First-principles data

TiMo3S6Te2 (P3m1, trigonal) by DFT (LDA) (remark: doubtful: it includes the strain energy of another functional's geometry) => E_f -0.91 eV per atom
HfP2S6 (R3, rhombohedral) by r2SCAN+rVV10 shifted to the HSE06 gap => photon energy hν at the 1 per micron onset of direct absorption 2.96 eV, calculated excess of the optical onset over the energy gap 0.04 eV, photon energy hν at the 10 per micron onset of direct absorption 3.42 eV, coefficient of direct absorption for 589 nm light 0.00 per μm, ideal solar cell efficiency for a 0.5 μm thick absorber with direct absorption only 4.8 %
AsN2Se2 (C2/m, monoclinic) by r2SCAN+rVV10 => real relative permittivity (n² − k²) at 633 nm 7.7, imaginary part of the dielectric constant at a wavelength of 633 nm 3.3
KRbTl2O2 (Cm, monoclinic), biaxially strained by -1.6% in the (010) plane by DFT-r2SCAN => strain-induced change in total energy 2.020 meV per atom, average of the two in-plane principal stresses (tension taken as positive) -0.835 GPa
CdPbF6 (R-3, rhombohedral) by DFT-HSE06 (remark: doubtful: it relaxed to a cell whose proportions differ from the given one's by over 8%) => atomic volume 17.6 Å³/atom
Cu3GeTe4 (I-42m) by r2SCAN+rVV10 => atomic volume 25.8 Å³/atom
TiVSnC (P-3m1, trigonal) by r2SCAN+rVV10 => B0 154 GPa
Y2ScRu (Pnma) by DFT-r2SCAN => nearest-neighbour bond length d(Sc–Ru) 2.54 Å, nearest-neighbour bond length d(Y–Ru) 2.88 Å
Ba2MgNbO6 (Fm-3m, cubic) by DFT-HSE06 => calculated band gap 0.00 eV
BaBi2O6 (P-31m), interstitial F by the study of a defect (r2SCAN, against HSE06's band edges) => defect formation enthalpy at mid-gap EF under the growth conditions most favourable to the defect 1.47 eV, interstitial formation energy at mid-gap (elemental reference) -1.55 eV
SrPd6Ga4 (P-6m2, hexagonal) by DFT-r2SCAN => B0 129 GPa
Ge3Si6C (Cm), -3% uniaxial strain along [001] by DFT-PBEsol => strain-induced change in total energy 10.23 meV per atom, σ_uniaxial (tensile > 0) -5.822 GPa
Cs4AuSF (I4mm, tetragonal) by r2SCAN+rVV10 => calculated band gap 1.81 eV
HgCdTe2 (Pmn21) by r2SCAN+rVV10 => calculated direct band gap 0.31 eV, calculated electronic band gap Eg with SOC included 0.08 eV
TiNiSb (P6_3mc, hexagonal) by r2SCAN+rVV10 => total magnetic moment per atom 0.00 μ_B/atom
Ir3Sn7 (Im-3m, cubic) by DFT-r2SCAN => elastic constant C11 232 GPa, elastic constant C12 76.8 GPa, elastic constant C44 71.7 GPa